Simulation summary

- AlAsBr₆ (C2/m, monoclinic): r2SCAN+rVV10 n(Al 3p) per atom summed over filled states 1.6, n(As 4s) per atom summed over filled states 1.9, barycentre of the filled part of the As 4s band referenced to the valence band edge E_v -9.33 eV, n(As 4p) per atom summed over filled states 2.5, n(Br 4p) per atom summed over filled states 5.3, barycentre of the filled part of the Br 4p band referenced to the valence band edge E_v -1.62 eV
- ordered SnAs₀.₂P₀.₈ (Immm, orthorhombic): r2SCAN plasma frequency ω_p 8.33 eV, √⟨v_F²⟩ 13.8 ×10⁵ m/s, λ × ρ_0 9.96 ×10⁻¹⁶ Ω m², minimum plasma frequency 8.02 eV, Drude plasma energy (maximum over directions) 8.60 eV, ρλ product along the best axis 9.46 ×10⁻¹⁶ Ω m²
- PbO (Pnma, orthorhombic), n-type conduction: r2SCAN with spin–orbit coupling thermopower S with 1e+18 carriers/cm³ at 600 K -557 μV K⁻¹, thermopower S with 1e+19 carriers/cm³ at 600 K -361 μV K⁻¹, thermopower S with 1e+20 carriers/cm³ at 600 K -181 μV K⁻¹, thermopower S with 1e+21 carriers/cm³ at 600 K -54 μV K⁻¹
- BaZnGe (P63/mmc), +2.4% biaxial strain in the (0001) plane, other dimensions held: r2SCAN frequency of the lowest Γ-point optical mode (negative values denote imaginary frequencies) 62.14 1/cm